Computed values

We ran LDA on RbCdCl2Br [P4/mmm] and found that its cell volume V is 138.2 Å³ and its number of atoms in the cell is 5. We ran PET-MAD-S 1.6 (machine-learned potential) on HfNiSi2 [Pmma] and found that its cell volume V is 117.6 Å³ and its number of formula units Z is 2. We ran PBE on PtPd [Imma] and found that its cell volume V is 246.5 Å³ and its number of atoms in the cell is 16. When ScMgCu4Ga2 [P4/mmm] is calculated with r2SCAN, the cell volume V is 113.1 Å³ and the number of atoms in the cell is 8.